Simulation summary

Within r²SCAN, intermetallic Mn2FeRu (space group F-43m) is found to have a conventional cell volume of 217.8 Å³, a number of atoms in the cell of 16 and a volume per atom of 13.61 Å³. Within GGA-PBE, yttrium carbodiimide (space group C2/m) is found to have a conventional cell volume (Z = 2) of 367.2 Å³ and a volume per atom of 16.69 Å³.